Calculated properties

Compound & Symmetry & Theory & Remark & Result \\
\hline
SnSiO4 & C2 & SevenNet-l3i5 (machine-learned potential) & - & unit-cell volume 478.6 Å³; number of formula units Z 4 \\
Hg2CdGa2Sn6I14Br2Cl8 & P-1 & HSE06+D3 & - & conventional cell volume 1207 Å³; number of atoms in the cell 35 \\
C10H7Br5O & P-1 & r2SCAN+rVV10 & - & unit-cell volume 649.1 Å³; number of atoms in the cell 46 \\
TlLaSe2 & R-3m & r2SCANh & - & conventional cell volume (hexagonal axes) 388.3 Å³; number of formula units Z 3; volume per atom 32.36 Å³ \\
ZrGeSb & P4/nmm & DFT-r2SCAN & - & volume of the unit cell (6 atoms) 127.1 Å³ \\
Pt6Ge2Si & P-6 & SCAN & - & unit cell volume 133.2 Å³; number of atoms in the cell 9; volume per atom 14.80 Å³ \\
CaAgAs & Pnma & DFT-PBE & - & conventional cell volume 262.3 Å³; number of atoms in the cell 12 \\
Gd6AmO12 & R-3 & DFT-r2SCAN & - & conventional cell volume (hexagonal axes) 829.9 Å³; number of formula units Z 3 \\
La2CdCuSi2 & P-6m2 & DFT-PBEsol & - & unit cell volume (Z = 1) 134.6 Å³ \\
L10 NiFe & - & SevenNet-l3i5 (machine-learned potential) & - & cell volume V 22.52 Å³; number of formula units Z 1 \\
ZrTiGe2Sb2 & P4mm & optB86b-vdW & - & conventional cell volume 120.4 Å³; number of formula units Z 1 \\
Ba2La2InGa3Al4 & I4mm & PBEsol+D3 & - & cell volume V 607.6 Å³; number of formula units Z 2 \\
NbO2F (niobium dioxyfluoride) & P-1 & DFT-r2SCAN & - & cell volume 364.6 Å³; number of formula units Z 6; volume per atom 15.19 Å³ \\
Na2AuCl & Fm-3m & DFT-r2SCAN & - & unit cell volume (Z = 4) 358.5 Å³ \\
Ni2Co3Ga & Cmmm & PET-OMat-S (machine-learned potential) & - & volume of the unit cell (Z = 2) 135.8 Å³ \\
Ti3Pb & P63/mmc & DFT-r2SCAN & - & conventional cell volume 152.1 Å³; number of formula units Z 2; volume per atom 19.01 Å³ \\
zincblende scandium nitride & - & DFT-r2SCAN & - & unit cell volume (8 atoms) 116.6 Å³ \\
FeTa3N6 & Ia-3 & r2SCAN+rVV10 & - & cell volume (Z = 8) 904.0 Å³; volume per atom 11.30 Å³ \\
IrNi6Ag5 & Immm & PET-OMat-S (machine-learned potential) & - & volume of the conventional unit cell (24 atoms) 333.9 Å³; volume per atom 13.91 Å³ \\
Nb2WMoC4 & P3m1 & PET-OMat-S (machine-learned potential) & - & cell volume V 88.76 Å³; number of formula units Z 1 \\
SrCu3O3 & I-4m2 & DFT-r2SCAN & - & unit cell volume 211.4 Å³; number of atoms in the cell 14 \\
Fr2Fe3S4 & Ibam & r2SCAN+rVV10 & - & unit cell volume 893.9 Å³; number of formula units Z 4 \\
Cd2Mg3SSe4 & R3m & DFT-r2SCAN & - & cell volume (hexagonal axes) 797.0 Å³; number of formula units Z 3; volume per atom 26.57 Å³ \\
LaPdAuZn & R3m & DFT (LDA) & - & cell volume V (hexagonal axes) 242.1 Å³; number of atoms in the cell 12 \\
Cu3Nb2O8 & P-1 & DFT-r2SCAN & not the ground state & cell volume V (Z = 1) 149.8 Å³; volume per atom 11.52 Å³ \\
TlScSe2 & R-3m & DFT-HSE06 & - & conventional cell volume (hexagonal axes, Z = 3) 314.8 Å³ \\
La2TiFeO6 & P4/mmm & MACE-MPA-0 (machine-learned potential) & - & unit cell volume 123.6 Å³; number of atoms in the cell 10 \\
Ca2VO4 & I4/mmm & PET-OMat-S (machine-learned potential) & - & cell volume V 175.7 Å³; number of atoms in the cell 14 \\
ZrTi & Pm-3m & EAM (force field) & - & cell volume 40.30 Å³; number of formula units Z 1 \\
RuSi (ruthenium monosilicide) & F-43m & DFT-PBEsol & - & cell volume V (8 atoms) 147.9 Å³ \\
Y2Ag2MgSn & P3m1 & PET-OMat-S (machine-learned potential) & - & cell volume (Z = 1) 145.5 Å³ \\
TaSi2N4 & R3m & DFT-r2SCAN & - & unit cell volume (hexagonal axes) 230.2 Å³; number of atoms in the cell 21 \\